| crystal | symmetry | functional | energy above the convex hull [meV/atom] | E$_{coh}$ per atom [eV atom⁻¹] | total density of states (TDOS) at E$_F$ [per eV per atom] | bare Sommerfeld coefficient [mJ/(mol K²)] | ρ$_{calc}$ [g/cm³] | formation energy with SOC [eV atom⁻¹] |
|---|---|---|---|---|---|---|---|---|
| PuPdPt2 | P4/mmm | r²SCAN | 0.0 | 5.54 | 0.65 | 6.12 | 17.42 | -0.867 |